Calculated properties

FeAl6(001)/hexagonal MoS2(0001) junction
functional: r²SCAN+rVV10
remark: this method failed a lab check: work of separation
separation work: 0.579 J/m²

MgZn3O4 (#8)
functional: r2SCAN
square root of the a-axis mean-square displacement of O at 298 K: 0.085 Å
rms displacement of O along the b axis at 298 K: 0.082 Å
u_rms of O along c at 298 K: 0.082 Å